We ran r2SCAN on La2Ir4BiSb3 [P-4m2, tetragonal] and found that its magnitude of CQ(Bi) is 292 MHz and its maximum bismuth nuclear quadrupole resonance (NQR) frequency is 48.7 MHz.
When BaPt2O4 [I4_1/a, tetragonal] is calculated with r2SCAN, the magnitude of CQ(O) is 5.16 MHz and the maximum oxygen nuclear quadrupole resonance (NQR) frequency is 1.52 MHz.
When ScRuH [Pmma] is calculated with r2SCAN, the magnitude of CQ(Ru) is 20.9 MHz, the maximum ruthenium nuclear quadrupole resonance (NQR) frequency is 5.85 MHz, the electric field gradient (EFG) Vzz at hydrogen nuclei is 1.44 ×10²¹ V/m², the asymmetry parameter η of the H EFG tensor is 0.08, the magnitude of CQ(H) is 0.099 MHz and the maximum hydrogen nuclear quadrupole resonance (NQR) frequency is 0.076 MHz.
We ran r2SCAN on HfCu9In2 [R-3m, rhombohedral] and found that its magnitude of CQ(In) is 13.9 MHz and its maximum indium nuclear quadrupole resonance (NQR) frequency is 2.32 MHz.
When BiZnVO5 [P2_1/c, monoclinic] is calculated with r2SCAN, the magnitude of CQ(Zn) is 11.5 MHz, the maximum zinc nuclear quadrupole resonance (NQR) frequency is 3.24 MHz, the electric field gradient (EFG) Vzz at vanadium nuclei is 2.34 ×10²¹ V/m², the asymmetry parameter η of the V EFG tensor is 0.34, the magnitude of CQ(V) is 2.94 MHz and the maximum vanadium nuclear quadrupole resonance (NQR) frequency is 0.624 MHz.
When ScAg8Zn4 [I4/mmm, tetragonal] is calculated with r2SCAN, the magnitude of CQ(Zn) is 6.68 MHz and the maximum zinc nuclear quadrupole resonance (NQR) frequency is 1.99 MHz.
We ran r2SCAN on GdCoC [P4_2/mmc, tetragonal] and found that its magnitude of CQ(Co) is 86.0 MHz, its maximum cobalt nuclear quadrupole resonance (NQR) frequency is 18.4 MHz, its electric field gradient (EFG) Vzz at carbon nuclei is -2.64 ×10²¹ V/m² and its asymmetry parameter η of the C EFG tensor is 0.06.
We ran r2SCAN on Mg2Pt5GaB2 [P4/mbm, tetragonal] and found that its magnitude of CQ(Ga) is 8.10 MHz, its maximum gallium nuclear quadrupole resonance (NQR) frequency is 4.05 MHz, its electric field gradient (EFG) Vzz at boron nuclei is -0.63 ×10²¹ V/m², its asymmetry parameter η of the B EFG tensor is 0.24, its magnitude of CQ(B) is 0.622 MHz and its maximum boron nuclear quadrupole resonance (NQR) frequency is 0.314 MHz.